Simulation summary

* Ag₃Br₃F (Cmcm): r²SCAN+rVV10 shortest Ag–F bond length 2.18 Å, shortest Ag–Br bond length 2.70 Å
* ThCr₂B₆ (Immm): DFT-r2SCAN closest B–B contact distance 1.76 Å, shortest Cr–B bond length 2.13 Å, shortest Th–B bond length 2.82 Å
* Ba₅Ca₄ (I4/mmm): DFT-r2SCAN closest Ca–Ca contact distance 3.92 Å, closest Ba–Ba contact distance 4.10 Å
* Zr₂NiGeSi (C2/m): DFT-r2SCAN shortest Ni–Si bond length 2.31 Å, shortest Ni–Ge bond length 2.32 Å, shortest Zr–Si bond length 2.73 Å
* Na₂Tl₂OBr₂ (I4/mmm): r²SCAN+rVV10 shortest Na–O bond length 2.35 Å, shortest Tl–O bond length 2.42 Å, shortest Na–Br bond length 3.05 Å
* Ba₃Sc₂HfO₉ (P3̄m1): DFT-r2SCAN shortest Hf–O bond length 2.08 Å, shortest Sc–O bond length 2.09 Å, shortest Ba–O bond length 2.94 Å
* Mg5Rh6Sb (Immm): DFT-r2SCAN shortest Rh–Sb bond length 2.65 Å, shortest Mg–Rh bond length 2.67 Å
* Ge₂Ta₂O₇ (Cmc2₁): DFT-r2SCAN shortest Ta–O bond length 1.84 Å, shortest Ge–O bond length 1.86 Å
* CsCoRuP₂ (I4̄m2): DFT-r2SCAN shortest Co–P bond length 2.26 Å, shortest Ru–P bond length 2.26 Å, shortest Cs–P bond length 3.65 Å
* NaTlCaF6 (P42nm): DFT-r2SCAN shortest Tl–F bond length 2.17 Å, shortest Ca–F bond length 2.24 Å, shortest Na–F bond length 2.26 Å
* MnFeB2 (Pmc21): DFT-r2SCAN closest B–B contact distance 1.78 Å, shortest Fe–B bond length 2.16 Å, shortest Mn–B bond length 2.17 Å
* ordered Ba₀.₅Ca₀.₅Ag₂ (P6/mmm): DFT-r2SCAN closest Ag–Ag contact distance 2.78 Å, shortest Ca–Ag bond length 3.19 Å, shortest Ba–Ag bond length 3.66 Å
* FeIr₂Al₈ (Immm): DFT-r2SCAN shortest Fe–Al bond length 2.49 Å, shortest Ir–Al bond length 2.56 Å
* Tb₂MgGe₂ (P4/mbm): DFT-r2SCAN closest Ge–Ge contact distance 2.51 Å, shortest Mg–Ge bond length 2.89 Å, shortest Tb–Ge bond length 2.95 Å
* Sc₃Ni₈Ir (R3m): DFT-r2SCAN closest Ni–Ni contact distance 2.36 Å, shortest Sc–Ni bond length 2.68 Å, shortest Ni–Ir bond length 2.70 Å
* FeNi14Al (Amm2): DFT-r2SCAN shortest Fe–Ni bond length 2.46 Å, closest Ni–Ni contact distance 2.46 Å, shortest Ni–Al bond length 2.47 Å
* lithium titanium pyrophosphate (P2₁): r²SCAN+U shortest P–O bond length 1.51 Å, shortest Li–O bond length 1.95 Å, shortest Ti–O bond length 1.96 Å
* CaCu₂O₃ (Cmmm): r²SCAN+U shortest Cu–O bond length 1.90 Å, shortest Ca–O bond length 2.48 Å
* KOsCl₂F₆ (Pmmn): r²SCAN+rVV10 shortest Os–F bond length 1.88 Å, closest Cl–Cl contact distance 2.00 Å, shortest K–F bond length 2.53 Å
* Cs2IBr7 (I4/mmm): r²SCAN+rVV10 closest Br–Br contact distance 2.55 Å, shortest I–Br bond length 2.69 Å, shortest Cs–Br bond length 4.16 Å
* Rb₃Na₂CeF₉ (P3̄m1): DFT-r2SCAN shortest Ce–F bond length 2.16 Å, shortest Na–F bond length 2.20 Å, shortest Rb–F bond length 2.70 Å
* NbAsTe (Immm): DFT-r2SCAN closest As–As contact distance 2.64 Å, shortest Nb–As bond length 2.70 Å, shortest Nb–Te bond length 2.94 Å
* SrAgGe (Imm2): DFT-r2SCAN shortest Ag–Ge bond length 2.74 Å, shortest Sr–Ge bond length 3.21 Å, shortest Sr–Ag bond length 3.24 Å
* Sc₃MoO₆ (R3̄): r²SCAN+U shortest Sc–O bond length 2.05 Å, shortest Mo–O bond length 2.10 Å
* C₁₁H₂₀Cl₃GaN₂ (P1̄): r²SCAN+rVV10 shortest H–C bond length 1.09 Å, shortest N–C bond length 1.35 Å, closest C–C contact distance 1.37 Å, shortest Ga–C bond length 1.99 Å, shortest Ga–Cl bond length 2.19 Å
* Sr₅Ga₅Si (P6̄m2): DFT-r2SCAN closest Ga–Ga contact distance 2.64 Å, shortest Sr–Ga bond length 3.23 Å, shortest Sr–Si bond length 3.29 Å
* (NH4)(N3O4) (P21/c): r²SCAN+rVV10 shortest N–H bond length 1.02 Å, shortest N–O bond length 1.22 Å, closest N–N contact distance 1.36 Å
* AgAu₃Al (P2₁/c): DFT-r2SCAN shortest Au–Al bond length 2.56 Å, shortest Ag–Al bond length 2.79 Å
* Sc₂Po₃ (C2/m): r²SCAN+rVV10 shortest Sc–Po bond length 2.98 Å
* Ca₂Ni₄AlP₃ (P4̄m2): DFT-r2SCAN shortest Ni–P bond length 2.27 Å, shortest Ni–Al bond length 2.35 Å, shortest Ca–P bond length 2.95 Å
* Y₄ScZn₅ (P4/mmm): DFT-r2SCAN shortest Sc–Zn bond length 2.90 Å, shortest Y–Zn bond length 3.07 Å
* TlFeNpO₆ (P3̄1c): r²SCAN+U shortest Fe–O bond length 2.03 Å, shortest Np–O bond length 2.06 Å, shortest Tl–O bond length 2.29 Å